DFT results

orthorhombic ZrTaCoSi2 (F222, orthorhombic) by DFT-PBEsol → conventional cell volume 310.4 Å³, number of atoms in the cell 20, volume per atom 15.52 Å³
Ge by vdW-DF-cx → conventional cell volume 183.3 Å³, number of atoms in the cell 8, volume per atom 22.91 Å³
ZnAl2O4 spinel (Fd-3m) by MACE-MPA-0 (machine-learned potential) → conventional cell volume 547.0 Å³, number of formula units Z 8
cubic Ba2PtNiO6 (Fm-3m, cubic) by DFT-r2SCAN → conventional cell volume (40 atoms) 520.8 Å³
monoclinic TlGaO2Cl2 (C2/c, monoclinic) by MACE-MPA-0+D3(BJ) (machine-learned potential) → conventional cell volume (24 atoms) 453.1 Å³
tetragonal KAgC2 (P42/mmc, tetragonal) by DFT (LDA) → conventional cell volume 178.5 Å³, number of atoms in the cell 8
tetragonal NaVO3 (P4mm, tetragonal) by DFT-r2SCAN → conventional cell volume (5 atoms) 57.95 Å³, volume per atom 11.59 Å³
Sn2PtS2Se4 (Cm) by rev-vdW-DF2 → conventional cell volume 425.3 Å³, number of formula units Z 2